Computed values

crystal & symmetry & case & functional & result \\
\hline
Bi$_{3}$ScS$_{6}$ & R$\bar{3}$ & temp. 300 K & r²SCAN+rVV10 & phonon frequency below which 50% of the heat is carried 24 1/cm; phonon frequency below which 90% of the heat is carried 81 1/cm \\
PdP$_{3}$O$_{9}$ & P$\bar{1}$ & temp. 300 K & r2SCAN & phonon frequency below which 50% of the heat is carried 52 1/cm; phonon frequency below which 90% of the heat is carried 204 1/cm \\
Tl$_{3}$PO$_{4}$ & P6$_{3}$ & temp. 300 K & r2SCAN & phonon frequency below which 50% of the heat is carried 18 1/cm \\
Sr2SnO4 & P42/ncm & at 300 K & r2SCAN & phonon frequency below which 50% of the heat is carried 73 1/cm; phonon frequency below which 90% of the heat is carried 353 1/cm \\
Ag$_{2}$FeInO$_{4}$ & P$\bar{3}$m1 & temp. 600 K & r²SCAN+U & phonon frequency below which 50% of the heat is carried 75 1/cm; phonon frequency below which 90% of the heat is carried 201 1/cm \\
Cu2Cr3GeS8 & R-3m & at 600 K & r2SCAN & phonon frequency below which 50% of the heat is carried 46 1/cm; phonon frequency below which 90% of the heat is carried 98 1/cm \\
BiPtScO$_{6}$ & P4$_{2}$nm & temp. 600 K & r2SCAN & phonon frequency below which 50% of the heat is carried 62 1/cm; phonon frequency below which 90% of the heat is carried 130 1/cm \\
Ba$_{2}$Mg$_{3}$H$_{10}$ & C2/m & temp. 600 K & r2SCAN & phonon frequency below which 50% of the heat is carried 46 1/cm; phonon frequency below which 90% of the heat is carried 295 1/cm \\